Calculated properties

ScAuBaTe3 (P21/m) by r2SCAN+rVV10 => shear modulus G 16.6 GPa, elastic modulus (E) 43.6 GPa, transverse contraction ratio 0.31, mass density 6.89 g cm⁻³, hydrostatic bulk modulus 35.7 GPa, universal anisotropic index 3.9
GaZn4Sr2Si3 (P-4m2) by r2SCAN meta-GGA => interband imaginary permittivity ε″ at 0.5 eV 32, interband imaginary permittivity ε″ at 0.75 eV 18, interband imaginary permittivity ε″ at 1 eV 14, interband imaginary permittivity ε″ at 1.25 eV 12, interband imaginary permittivity ε″ at 1.5 eV 11, interband imaginary permittivity ε″ at 2 eV 17
PbTe2 (I4/mcm) by r2SCAN+rVV10 => shear modulus G 18 GPa, elastic modulus (E) 46 GPa
La6ZnAl5 (Cmmm) by r2SCAN meta-GGA => 5d orbital population per La atom (occupied states) 2.3, EF-referenced center of mass of the occupied La 5d partial DOS -1.73 eV, 4f orbital population per La atom (occupied states) 0.2, EF-referenced center of mass of the occupied La 4f partial DOS -0.87 eV, 3d orbital population per Zn atom (occupied states) 10, EF-referenced center of mass of the occupied Zn 3d partial DOS -7.09 eV
FeTiB3 (Cmcm) by r2SCAN meta-GGA => resistivity–mean free path product along the worst axis 34.1 ×10⁻¹⁶ Ω m²
TlCuPuSe2S (P21/m) by r2SCAN+rVV10 => 6s orbital population per Tl atom (occupied states) 1.9, EF-referenced center of mass of the occupied Tl 6s partial DOS -4.64 eV, 6p orbital population per Tl atom (occupied states) 0.9, 3d orbital population per Cu atom (occupied states) 9.7, EF-referenced center of mass of the occupied Cu 3d partial DOS -2.39 eV, 6d orbital population per Pu atom (occupied states) 2.3
NiNbTeSe (Pmna) by HSE06 hybrid DFT => calculated band gap with SOC 0.00 eV
Al2AuNi3Zr2 (P3m1) by r2SCAN meta-GGA => CIELAB lightness L* 74, colour parameter a* -3, yellowness (b*) -3, chroma (C*ab) 4
Al3Ag4Y2 (Fmmm) by r2SCAN meta-GGA => CIELAB lightness L* 80, colour parameter a* -2, yellowness (b*) 1, chroma (C*ab) 2
perovskite-type Rh3TbB by r2SCAN meta-GGA => M_tot (excl. 4f) 0.53 μB per formula unit, magnetization excluding 4f moments 0.085 T, P(EF) in % without 4f magnetic moments 0.00
cadmium diphosphide (I4122) by r2SCAN meta-GGA => Hill shear modulus 28.73 GPa, Hill-averaged Young's modulus 73.09 GPa, elastic stiffness c11 64.98 GPa, elastic stiffness c12 46.07 GPa, elastic stiffness c13 38.07 GPa
W2NiCoSb4 (P-3m1) by DFT (PBEsol) (remark: without LO-TO splitting) => highest Γ-point phonon frequency 247 1/cm
VAlBa2O6 (Fm-3m) by DFT (PBEsol) => lowest Γ-point phonon frequency excluding acoustic modes (imaginary reported as negative) 143.8 1/cm, direction-averaged optical dielectric constant 6.313, polarization-averaged long-wavelength refractive index 2.513, optical birefringence (extraordinary minus ordinary) 0.000
Pt5Ni5V2 (C2/m) by r2SCAN meta-GGA => C11 306 GPa, C12 180 GPa, C13 174 GPa, C22 299 GPa, C23 185 GPa, C33 324 GPa
La0.5Y0.5Sc0.75Lu0.25O3/PbZrO3 (substrate: La0.5Y0.5Sc0.75Lu0.25O3(001)) by a dielectric-dependent hybrid+SOC (remark: this method failed a lab check: barrier for electrons) => conduction band discontinuity ΔEc (positive if higher in the second layer) -2.273 eV
ordered Cd0.25Zn0.75Se (P-4m2) by r2SCAN+rVV10 => conduction-band effective mass 0.13 m0